(11-20)-oriented CdZnSSe surface (space group P3m1), 6.2 Å film / PBE / average nearest-neighbor distance ⟨d_NN⟩ 2.392 Å / extent of the slab's atomic coordinates along the surface normal 4.415 Å / closest atom–atom distance 2.268 Å
HfS3 (hafnium trisulfide) (space group P21/m), atomically thin sheet, 2 layers / LDA / cleavage energy 0.30 J/m²
LiBaGaF6 (space group P-31m) / PBE / calculated bandgap 0.00 eV
TiNbC2 (space group P-3m1) / PBEsol / incompressibility 265 GPa